DFT results

When hexagonal YNi₆Ga₄ (P-6m2, No. 187) is calculated with r²SCAN, the total spin moment is 0.00 μB per formula unit.
We ran HSE on rhombohedral RaBaZrPoO₆ (R3, No. 146) and found that its total spin moment is 0.00 μB per formula unit.
We ran r²SCAN+U on monoclinic Ba₃Fe₂ScO₈ (P2/c, No. 13) and found that its total spin moment per formula unit is 9.00 μB.
When tetragonal CaCe₂ThN₄ (I4/mmm, No. 139) is calculated with r²SCAN (remark: the magnetic order is undecided), the magnetic moment is 1.67 μB/formula unit.
We ran LDA on trigonal MnHgSeTe (P3m1, No. 156) (remark: not the ground state) and found that its total magnetic moment per formula unit is 4.90 μB.
We ran r²SCAN+U on tetragonal MoBO₄ (I4₁/amd, No. 141) and found that its magnetic moment is 0.00 μB/formula unit.
We ran mBEEF on tetragonal NbCo₆Mo (P4/mmm, No. 123) (remark: another spin order may be lower) and found that its magnetic moment is 5.36 μB/formula unit.
When monoclinic Cu₄WSe₅ (P2/c, No. 13) is calculated with r²SCAN+rVV10 (remark: the magnetic order is undecided), the net moment is 0.15 μB/formula unit.
We ran r²SCAN+U on hübnerite (manganese tungsten oxide) and found that its net magnetic moment is 0.00 μB/formula unit.
When tetragonal MnPd₅P (P4/mmm, No. 123) is calculated with GGA-PBEsol, the total magnetic moment is 4.41 μB/formula unit.
When Ba2CuReO6 (I4mm) is calculated with r²SCAN, the magnetic moment per formula unit is 0.00 μB.
When tetragonal Ba₃Ir₂O₇ (I4/mmm, No. 139) is calculated with r²SCAN, the magnetic moment per formula unit is 0.00 μB.